DFT results

a LiRhO2(10-14) [R-3m]/Ge(110) [Fd-3m] junction was studied in r²SCAN+rVV10 with HSE06 band edges, where its VBO (LiRhO2 relative to Ge) equals -1.26 eV and its CBO (LiRhO2 relative to Ge) equals 1.45 eV.
Within r²SCAN+rVV10 with HSE06 band edges, P21/c NdS2(100) on Fd-3m Ge(100) (remark: 4f levels left out) is found to have a VBO (NdS2 relative to Ge) of -1.38 eV and a CBO (NdS2 relative to Ge) of -1.04 eV.
Within r²SCAN+rVV10 with HSE06 band edges, P63mc AlN(10-10) on P3221 SiO2(10-10), fit 2 is found to have a VBO (AlN relative to SiO2) of 1.92 eV and a CBO (AlN relative to SiO2) of -0.296 eV.
a CdTe(110) [F-43m]/CdZnTe2(100) [P-4m2] [zincblende (110)] junction was studied in r²SCAN+rVV10 with dielectric-dependent hybrid r²SCAN band edges (remark: not checked against measurements), where its VBO (CdTe relative to CdZnTe2) equals -0.10 eV and its CBO (CdTe relative to CdZnTe2) equals -0.30 eV.
Within r²SCAN+rVV10 with HSE06 band edges, a CdTe(100) [F-43m]/MgO(100) [Fm-3m] junction is found to have a VBO (CdTe relative to MgO) of 2.44 eV and a CBO (CdTe relative to MgO) of -2.96 eV.
F-43m AlSb(100) on I-42d CdSnAs2(100), fit 3 was studied in HSE06 (remark: not checked against measurements), where its VBO (AlSb relative to CdSnAs2) equals 0.18 eV and its CBO (AlSb relative to CdSnAs2) equals 1.54 eV.
a Cu2CdSnTe4(101) [I-42m]/SnO2(110) [P42/mnm] junction was studied in r²SCAN+rVV10 with HSE06 band edges, where its VBO (Cu2CdSnTe4 relative to SnO2) equals 2.89 eV and its CBO (Cu2CdSnTe4 relative to SnO2) equals 0.548 eV.
a K3P(10-10) [P63/mmc]/CuGaSe2(103) [I-42d] junction was studied in r²SCAN+rVV10 with HSE06 band edges, where its VBO (K3P relative to CuGaSe2) equals 0.475 eV and its CBO (K3P relative to CuGaSe2) equals -0.0154 eV.
Within r²SCAN+rVV10 with HSE06 band edges, a RhF3(01-12) [R-3c]/ZnO(10-10) [P63mc] junction is found to have a VBO (RhF3 relative to ZnO) of -0.41 eV and a CBO (RhF3 relative to ZnO) of 0.27 eV.
an AlF3(01-12) [R-3c]/BaTiF6(01-12) [R-3m] junction was studied in r²SCAN+rVV10 with HSE06 band edges, where its VBO (AlF3 relative to BaTiF6) equals -0.558 eV and its CBO (AlF3 relative to BaTiF6) equals 3.55 eV.
Within r²SCAN+rVV10 with HSE06 band edges, a ZnGeP2(110) [I-42d]/GaP(110) [F-43m] junction (remark: not checked against measurements) is found to have a VBO (ZnGeP2 relative to GaP) of 0.10 eV and a CBO (ZnGeP2 relative to GaP) of -0.24 eV.
Within r²SCAN+rVV10 with HSE06 band edges, a Bi2Al4O9(010) [Pbam]/BiOF(001) [P4/nmm] junction is found to have a VBO (Bi2Al4O9 relative to BiOF) of 1.10 eV.